Computed values

Formula, Symmetry, Method, Result
NbGd3O7, P-1, r2SCAN meta-GGA, closest Nb–O contact distance 1.97 Å; closest Gd–O contact distance 2.22 Å
GaPd8Nb2, Immm, r2SCAN meta-GGA, closest Pd–Ga contact distance 2.38 Å; smallest palladium–palladium separation d_min 2.68 Å; closest Nb–Pd contact distance 2.72 Å
Pu2CoZnO8, Cmmm, r²SCAN+U, closest Pu–O contact distance 1.90 Å; closest Co–O contact distance 1.94 Å; closest Zn–O contact distance 1.94 Å
Ir12Rh3Cr, P4/mmm, r2SCAN meta-GGA, closest Cr–Ir contact distance 2.68 Å; smallest iridium–iridium separation d_min 2.68 Å; closest Rh–Ir contact distance 2.68 Å
B2 AgGd, -, r2SCAN meta-GGA, closest Gd–Ag contact distance 3.17 Å
ordered W0.25Mo0.75, R-3m, r2SCAN meta-GGA, smallest molybdenum–molybdenum separation d_min 2.73 Å; closest W–Mo contact distance 2.73 Å
Sr3Ga2TaO9, P-3m1, r2SCAN meta-GGA, closest Ga–O contact distance 1.96 Å; closest Ta–O contact distance 1.97 Å; closest Sr–O contact distance 2.73 Å
LaMg4Pd2, P42/mnm, r2SCAN meta-GGA, closest Mg–Pd contact distance 2.74 Å; closest La–Pd contact distance 3.02 Å
RuAcSbO, P4/nmm, r2SCAN meta-GGA, closest Ac–O contact distance 2.49 Å; closest Ru–Sb contact distance 2.58 Å
MoTl2RbBr6, P2_1/c, r²SCAN+U+rVV10, closest Mo–Br contact distance 2.62 Å; closest Tl–Br contact distance 3.21 Å; closest Rb–Br contact distance 3.31 Å
Ge2B2O5, P1, r2SCAN meta-GGA, closest B–O contact distance 1.36 Å; closest Ge–O contact distance 1.88 Å
UPd2Rb2S4, C2/m, r2SCAN meta-GGA, closest Pd–S contact distance 2.39 Å; closest U–S contact distance 2.64 Å; closest Rb–S contact distance 3.36 Å